First-principles data

HISS run on Pb6SSe5 (C2/m), (100) in-plane biaxial strain of +1% finished: calculated E_gap = 0.80 eV
r2SCAN+U run on Ac3NiAl2O9 (P-3m1) finished: calculated E_gap = 0.00 eV
MS2 run on W3Rh (Fm-3m) finished: calculated E_gap = 0.00 eV
HISS run on SnHfMoS6 (P3m1) finished: calculated E_gap = 0.00 eV
HSE run on Ni0.375Mg0.625WO4 (P2/c), random-alloy phase finished: calculated E_gap = 4.35 eV
HSE run on Ga5As3Te3 (Pmm2) finished: calculated E_gap = 0.40 eV
HSE run on HfZrMoIr (F-43m) finished: calculated E_gap = 0.00 eV
r²SCAN run on Li13Ni9O22 (P-1) finished: calculated E_gap = 0.00 eV
HISS run on Pt5Ni7 (C2/m) finished: calculated E_gap = 0.00 eV
r2SCAN+rVV10 run on RbTlInCl3 (C2/m) finished: calculated E_gap = 1.67 eV
HSE06+D3 run on SnPtO4 (C2/m), 2D sheet, 3 layers thick finished: calculated E_gap = 3.86 eV
HSE run on K18SbP5 (P-6m2) finished: calculated E_gap = 0.82 eV
HSE run on Na2Ga2GeO6 (C2/m) finished: calculated E_gap = 5.15 eV
HSE run on Rb2Pu2ZrTe6 (C2/m) finished: calculated E_gap = 1.34 eV
HLE16 run on BeCdSSe (R3m) finished: calculated E_gap = 2.19 eV
HSEsol run on Ca6SeS5 (P-62m) finished: calculated E_gap = 3.47 eV
r²SCAN run on Ca3YCo8P8 (P4/mmm) finished: calculated E_gap = 0.00 eV
r²SCAN run on Sc5Sb (Cmmm) finished: calculated E_gap = 0.00 eV
r²SCAN run on Sc3Cu4 (I4/mmm) finished: calculated E_gap = 0.00 eV
HSE run on MnSnSb (Fmmm) finished: calculated E_gap = 0.00 eV
HSE run on Rb4HgP2 (R-3m) finished: calculated E_gap = 1.34 eV
r²SCAN run on Y6AgAl5 (Cmmm) finished: calculated E_gap = 0.00 eV
HSE run on Ni3CrSe4 (P-43m) finished: calculated E_gap = 0.00 eV
DFT-LDA run on Mg2SnSiAs4 (I-4), (100) in-plane biaxial strain of -1% finished: calculated E_gap = 1.12 eV